Simulation summary

[r²SCAN] Co5Ni7 (Cmmm): unit cell volume (24 atoms) = 254.2 Å³